DFT results

According to r2SCAN, HfAlB4 (P6/mmm) has an ε_1 at 633 nm of 2.0 and an ε_2 at 633 nm of 12.
According to r2SCAN+U, Ba2FeSnO6 (Fm-3m) has an ε_1 at 633 nm of 0.33 and an ε_2 at 633 nm of 1.2.
According to r2SCAN, CaLaAuSi3 (Fmmm) has an ε_1 at 633 nm of 12 and an ε_2 at 633 nm of 16.
At the r2SCAN level, Nb5Ge3B (P63/mcm) shows an ε_1 at 633 nm of 0.75 and an ε_2 at 633 nm of 22.
At the r2SCAN level, TiPd6Au2 (C2/m) shows an ε_1 at 633 nm of -8.1 and an ε_2 at 633 nm of 29.
At the r2SCAN level, Ta3In (P4/mmm) shows an ε_1 at 633 nm of 2.7 and an ε_2 at 633 nm of 23.
According to r2SCAN, Co2NiInN (P4/mmm) has an ε_1 at 633 nm of 6.4 and an ε_2 at 633 nm of 15.
At the r2SCAN level, Zr2Rh2In3 (C2/m) shows an ε_1 at 633 nm of 1.5 and an ε_2 at 633 nm of 20.